First-principles data

We ran rev-vdW-DF2 on orthorhombic germanium(II) telluride and found that its volume of the conventional unit cell is 216.1 Å³, its number of formula units Z is 4 and its volume per atom is 27.01 Å³.

We ran r2SCAN+rVV10 on Ge2Te in Pmma and found that its volume of the conventional unit cell is 667.9 Å³ and its number of formula units Z is 8.

When Ba4PI4Br in C2/m, monoclinic is calculated with DFT (r2SCAN), the volume of the conventional unit cell (20 atoms) is 930.6 Å³.

We ran DFT (PBEsol) on silver tantalate in R-3, rhombohedral and found that its volume of the conventional unit cell (hexagonal axes) is 400.2 Å³ and its number of atoms in the cell is 30.

We ran DFT (r2SCAN) on Pb3Bi2S6 in Cmcm and found that its volume of the conventional unit cell is 1156 Å³, its number of atoms in the cell is 44 and its volume per atom is 26.28 Å³.

When Rb2AgAsCl6 in Fm-3m is calculated with hybrid DFT (HSE06), the volume of the conventional unit cell is 1124 Å³ and the number of formula units Z is 4.

When C15 LaCo2 in Fd-3m is calculated with DFT (r2SCAN), the volume of the conventional unit cell is 394.4 Å³, the number of atoms in the cell is 24 and the volume per atom is 16.43 Å³.

We ran PET-MAD-S 1.6+D3(BJ) (machine-learned potential) on cubic CsPbF3 in Pm-3m and found that its volume of the conventional unit cell (Z = 1) is 111.5 Å³.

We ran GFN1-xTB (tight binding) on CuAu-ordered Ga2AsP in P-4m2, tetragonal and found that its volume of the conventional unit cell is 92.70 Å³ and its number of formula units Z is 1.

When SrCa3Ir2Ag2N2 in Fmmm is calculated with DFT (r2SCAN), the volume of the conventional unit cell is 800.8 Å³ and the number of formula units Z is 4.

We ran DFT (r2SCAN) on TbNiGe in I41md, tetragonal and found that its volume of the conventional unit cell is 225.5 Å³ and its number of formula units Z is 4.

When Ta5Hf4Ni in P4/mmm is calculated with HISS, the volume of the conventional unit cell (10 atoms) is 191.9 Å³.

When Ba2IrO4 in I4/mmm, tetragonal is calculated with HSE06+D3, the volume of the conventional unit cell is 206.6 Å³ and the number of atoms in the cell is 14.

We ran DFT (r2SCAN) on Ga6AlN2Sb5 in Cm and found that its volume of the conventional unit cell is 639.6 Å³ and its number of formula units Z is 2.

When Nb2Fe3 in I4/mmm, tetragonal is calculated with DFT (PBEsol), the volume of the conventional unit cell (Z = 2) is 133.9 Å³.

We ran hybrid DFT (HSE06) on ScZrRuCo in P4mm, tetragonal and found that its volume of the conventional unit cell (Z = 1) is 64.54 Å³.